First-principles data

HLE17 run on trigonal Zr2HfSe6 (space group No. 163), +2% equibiaxial strain in (0001), other strain components zero finished: mean electron mass = 0.73 m_e
DFT-r2SCAN run on Sc4MgB6 (space group Cmmm) finished: energy of formation = -0.7 eV/atom
Boltzmann equation in r²SCAN+rVV10 run on CaPb4Se5 (space group I4/m), temperature: 300 finished: mean lattice thermal conductivity at 300 K by the Boltzmann equation in r2SCAN = 1.49 W/(m K), lattice thermal conductivity in its worst direction at 300 K by the Boltzmann equation in r2SCAN = 1.43 W/(m K), ratio of the best direction's lattice thermal conductivity to the worst's at 300 K by the Boltzmann equation in r2SCAN = 1.12, mean width of the phonons, as a share of their frequency, at 300 K by the Boltzmann equation in r2SCAN = 6.00 %, share of the lattice thermal conductivity that is tunnelling between modes at 300 K by the Boltzmann equation in r2SCAN = 16.62 %
DFT-PBEsol run on tetragonal Al2Ni5La (space group No. 139) finished: volume = 13 Å³/atom
DFT-r2SCAN run on tetragonal Ga4Pt3MgLa2 (space group No. 115) finished: mean Bader basin volume (La) = 21.9 Å³, mean Bader basin volume (Mg) = 6.5 Å³, mean Bader basin volume (Pt) = 26.8 Å³, mean Bader basin volume (Ga) = 17.6 Å³
r²SCAN+rVV10 run on C6H5N3OS (space group P21) finished: hole mass (along b) = 5.2 m_e, hole mass (at 25° from the normal to the bc plane) = 14 m_e
HSE06, on the structure from r²SCAN+rVV10 run on beta-VO5S finished: electronic permittivity = 3.30
DFT-HSE06 run on monoclinic RhCo3Te8 (space group No. 12) finished: calculated band gap = 0.0 eV
DFT-r2SCAN run on tetragonal Ga3Ir4V (space group No. 139) finished: magnetisation = 0.016 T, spin polarisation at Fermi level = 40 %
DFT-r2SCAN run on largely disordered TlZr on top of a-ZrO2 (remark: a learned potential made the glass; this method failed its lab check) finished: effective work function = 3.493 eV
r²SCAN+rVV10 run on film of high-temperature BaSiO3(001) on cubic BAs(110) finished: work of separation = 0.68 J/m², shortest distance across = 1.44 Å, interface dipole = -2.14 eV
DFT-r2SCAN run on cubic GaNbCo2 (space group No. 225) finished: absorption of a small sphere in water (400 to 700 nm) = 5.2 μm²/μm³, absorption of a small sphere in water (700 to 1350 nm) = 2.4 μm²/μm³
DFT-r2SCAN run on Mg8Rh2Pt (space group C2/m) finished: interband ε2 (3 eV) = 10, interband ε2 (5 eV) = 4.3
DFT-HSE06 run on kesterite SnZnAg2Te4 finished: energy of formation = -0.3 eV/atom
DFT-r2SCAN run on tetragonal EuLi2GeSe4 (space group No. 121) finished: bulk modulus = 38 GPa
r²SCAN+rVV10 with HSE06 band edges run on alpha-Bi2Mg3, N atom occupying a Bi lattice site, growth conditions giving the lowest defect formation energy finished: formation energy with Fermi level at valence band top (charge 0) = 1.60 eV, formation energy with Fermi level at valence band top (charge -2) = 2.97 eV
HISS+SOC run on trigonal VNb2TaC2 (space group No. 156) finished: calculated band gap = 0.0 eV
r²SCAN+rVV10 with HSE06 band edges run on interface between TiN(001) and zinc blende-structured BN(110) finished: electron barrier = 1.75 eV
r²SCAN+U run on monoclinic InFeRbF6 (space group No. 5) finished: nearest neighbours (Fe–F) = 2.07 Å, nearest neighbours (In–F) = 2.08 Å, nearest neighbours (Rb–F) = 2.82 Å
r²SCAN+U run on CaFeF6 (space group P-1) finished: mean electron mass = 13.00 m_e
HSE06+D3(BJ) run on 3R-MoS2, at 2 GPa finished: calculated smallest direct gap = 2.430 eV
r²SCAN+U run on monoclinic NiMg2O3 (space group No. 12), (10-1)-oriented surface, NiMg2O3 termination above NiMg2O3, from the bulk band edges finished: surface electron affinity = 1.0 eV
DFT-r2SCAN run on La4PtGa12 (space group Im-3m) finished: mean Bader charge (La) = 1.31 e, mean Bader charge (Pt) = -1.20 e, mean Bader charge (Ga) = -0.34 e
DFT-r2SCAN run on tetragonal Fe3VTi2 (space group No. 123) finished: mean interband ε2 from 800 to 2500 nm = 30